{"compound": "FeMnO₃", "space_group": "No. 9", "method": "r²SCANh", "cell volume (20 atoms) [Å³]": 200.6}
{"compound": "AlGaCu₂Se₄", "space_group": "No. 39", "method": "PET-OMat-S (machine-learned potential)", "cell volume [Å³]": 721.1, "number of atoms in the cell": 32}
{"compound": "InGa2AlAs4", "space_group": "P-42m", "method": "DFT (r2SCAN)", "cell volume [Å³]": 193.1, "number of formula units Z": 1}
{"compound": "InAgTm₂", "space_group": "No. 123", "method": "DFT (r2SCAN)", "cell volume (Z = 1) [Å³]": 95.64, "volume per atom [Å³]": 23.91}
{"compound": "ZnRuTm", "space_group": "No. 62", "method": "DFT (r2SCAN)", "cell volume [Å³]": 214.6, "number of atoms in the cell": 12}
{"compound": "Cs2AgAuTe2", "space_group": "Amm2", "method": "hybrid DFT (HSE06)", "cell volume (Z = 2) [Å³]": 451.1, "volume per atom [Å³]": 37.59}
{"compound": "B2 RhAl", "space_group": "Pm-3m", "method": "rev-vdW-DF2", "cell volume [Å³]": 26.68, "number of atoms in the cell": 2}
{"compound": "CaNdInBr6", "space_group": "P-31c", "method": "r²SCAN+rVV10", "cell volume (Z = 2) [Å³]": 654.5, "volume per atom [Å³]": 36.36}
{"compound": "BiS2", "space_group": "P-1", "method": "DFT (r2SCAN)", "cell volume (6 atoms) [Å³]": 167.7}
{"compound": "CaSb2", "space_group": "P21/m", "method": "r²SCAN+rVV10", "cell volume [Å³]": 172.4, "number of atoms in the cell": 6}
{"compound": "Cr₂Ta₃", "space_group": "No. 166", "method": "hybrid DFT (HSE06)", "cell volume (hexagonal axes, Z = 3) [Å³]": 230.6, "volume per atom [Å³]": 15.37}
{"compound": "GeSi₂N₄", "space_group": "No. 160", "method": "PET-OMAD-S (machine-learned potential)", "cell volume (hexagonal axes) [Å³]": 370.4, "number of formula units Z": 6}
{"compound": "WMo₃Ni₄O₁₆", "space_group": "No. 5", "method": "DFT (PBEsol)", "cell volume (48 atoms) [Å³]": 493.6}
{"compound": "Bi₂SnZn", "space_group": "No. 160", "method": "PET-MAD-S 1.6 (machine-learned potential)", "cell volume (hexagonal axes) [Å³]": 415.7, "number of atoms in the cell": 12}
{"compound": "Cs₂H₄AsPO₈", "space_group": "No. 6", "method": "MACE-MPA-0 (machine-learned potential)", "cell volume [Å³]": 256.0, "number of atoms in the cell": 16}
{"compound": "TaNb₂HfC₄", "space_group": "No. 47", "method": "DFT (r2SCAN)", "cell volume [Å³]": 91.89, "number of formula units Z": 1}
{"compound": "CaAu2SiS4", "space_group": "I222", "method": "DFT (PBEsol)", "cell volume [Å³]": 354.6, "number of formula units Z": 2}
{"compound": "SrAg4Zn", "space_group": "P-6m2", "method": "DFT (r2SCAN)", "cell volume (Z = 1) [Å³]": 126.5}
{"compound": "GeSbO₂I", "space_group": "No. 107", "method": "SevenNet-0 (machine-learned potential)", "cell volume (10 atoms) [Å³]": 199.6}
{"compound": "L12 In₃Sc", "method": "DFT (PBEsol)", "cell volume [Å³]": 88.44, "number of formula units Z": 1, "volume per atom [Å³]": 22.11}
{"compound": "SrSn3S4", "space_group": "R3m", "method": "DFT (r2SCAN)", "cell volume (hexagonal axes) [Å³]": 659.0, "number of atoms in the cell": 24}
{"compound": "TaLiAs₂O₆", "space_group": "No. 5", "method": "DFT (r2SCAN)", "cell volume [Å³]": 275.4, "number of formula units Z": 2, "volume per atom [Å³]": 13.77}
{"compound": "InTlS₂-II", "method": "r²SCAN+rVV10", "cell volume (hexagonal axes) [Å³]": 285.6, "number of formula units Z": 3, "volume per atom [Å³]": 23.80}
{"compound": "InGaAlP3", "space_group": "P3m1", "method": "PET-OMat-S (machine-learned potential)", "cell volume [Å³]": 135.9, "number of formula units Z": 1}